DFT results

La$_2$MgCo [C2/m], (20-1)-oriented surface, outermost layer La, subsurface Mg / r2SCAN meta-GGA / direction-averaged surface stress (tensile positive): -0.3 N/m
Ca$_8$Al$_3$ [P-1], (010)-oriented surface, outermost layer a half-occupied layer of Ca$_2$Al, subsurface Ca / r2SCAN meta-GGA / direction-averaged surface stress (tensile positive): 0.6 N/m
tetragonal Cu3SmBa2O6(103) slab [P4/mmm, no. 123], terminated by O over O and O / r2SCAN meta-GGA / direction-averaged surface stress (tensile positive): 0.4 N/m
TiAl$_2$ [I4$_1$/amd], (001)-oriented surface, outermost layer Al, subsurface Ti / r2SCAN meta-GGA / direction-averaged surface stress (tensile positive): 2.2 N/m
CsCl-type PdAl, (100)-oriented surface, outermost layer a half-occupied layer of Al, subsurface Pd / r2SCAN meta-GGA / direction-averaged surface stress (tensile positive): 1.9 N/m
Ca$_2$Pd$_2$In [C2/c], (001)-oriented surface, outermost layer a half-occupied layer of In, subsurface Ca / r2SCAN meta-GGA / direction-averaged surface stress (tensile positive): 1.1 N/m
K$_2$Fe(SO$_4$)F$_3$ [Pbcn], (110)-oriented surface, outermost layer a half-occupied layer of O, subsurface K / r²SCAN+U / direction-averaged surface stress (tensile positive): 0.1 N/m
Er$_2$Fe$_2$Si$_2$C [C2/m], (20-1)-oriented surface, outermost layer ErSi, subsurface Fe / r2SCAN meta-GGA / direction-averaged surface stress (tensile positive): 1.0 N/m
Na$_5$VO$_5$ [Pbcm], (010)-oriented surface, outermost layer O, subsurface O and 3 Na / r2SCAN meta-GGA / direction-averaged surface stress (tensile positive): -0.4 N/m
monoclinic Y2O3 [C2/m], (20-1) surface, ending in O over O and 2 Y / r2SCAN meta-GGA / direction-averaged surface stress (tensile positive): 2.8 N/m
Tm$_3$Fe$_4$Ge$_4$ [Immm], (101)-oriented surface, outermost layer a half-occupied layer of Tm, subsurface Tm and Ge / r2SCAN meta-GGA / direction-averaged surface stress (tensile positive): 1.6 N/m
SrRh$_2$Ge$_2$ [I4/mmm], (101)-oriented surface, outermost layer Ge, subsurface Rh / r2SCAN meta-GGA / direction-averaged surface stress (tensile positive): 0.3 N/m